Al9Fe2Ba in P6/mmm, no. 191, platinum-on-iron substitution, on 1 of 4 sublattice sites by LAK => mean density of states in a window of roughly ±0.4 eV centred on EF 0.410 states/eV per atom
MgNaRbP2O7 in Cmc21, no. 36, CB electrons by HSE06 + spin-orbit coupling => Seebeck coefficient at 900 K and a carrier concentration of 1e+18 cm⁻³ -561 μV K⁻¹, Seebeck coefficient at 900 K and a carrier concentration of 1e+19 cm⁻³ -364 μV K⁻¹, Seebeck coefficient at 900 K and a carrier concentration of 1e+20 cm⁻³ -178 μV K⁻¹
Ni4Mg8B in Fd-3m, no. 227 by r2SCAN => nickel 3d density of states at the Fermi energy per eV per nickel atom 0.30, boron 2p density of states at the Fermi energy per eV per boron atom 0.29
InFe2Ti3 in P4/mmm, no. 123 by r2SCAN => Bader partial charge averaged over Ti sites 1.13 e, Bader partial charge averaged over Fe sites -1.26 e, Bader partial charge averaged over In sites -0.85 e
Ga4Pt3Pd in R3, no. 146 by r2SCAN => Bader volume averaged over Pd sites 16.2 Å3, Bader volume averaged over Pt sites 19.0 Å3, Bader volume averaged over Ga sites 11.4 Å3
orthorhombic antiperovskite Sr3SiO, excess electron self-trapped as a small polaron by r2SCAN+rVV10 (remark: no self-trapped carrier was found) => self-trapping energy 0.00 eV
ordered Ba3Sb1.5As0.5 in P21/c, no. 14 by r2SCAN+rVV10 => As-site Vzz 4.78 ×10²¹ V/m², As quadrupolar asymmetry parameter ηQ 0.42, magnitude of the As quadrupole coupling constant 35.9 MHz, highest zero-field quadrupole resonance frequency of the As nuclei 18.5 MHz
TiCs2I5Br in I4mm, no. 107 by r2SCAN+rVV10 => Br 4p PDOS per atom integrated over occupied states 5.4, bromine 4p band centre (filled states only, valence band top at zero) -2.43 eV